Simulation summary

compound  symmetry  system  method  result
BaMgIn3  I-4m2  uniaxial ε_[100] = +1.5%, ε_⊥ = 0  SevenNet-0 (machine-learned potential)  strain energy per atom 1.064 meV/atom; applied uniaxial stress (σ > 0 for tension) 0.700 GPa
wurtzite CdTe  -  [11-20], [1-100] shear strain component = +4.5%  DFT (r2SCAN)  strain energy per atom 2.915 meV/atom; shear component of the stress tensor 0.587 GPa